- Ca3Ag2Sn3 in #63: DFT (r2SCAN) interband ε2 (3 eV) 10, interband ε2 (5 eV) 5.3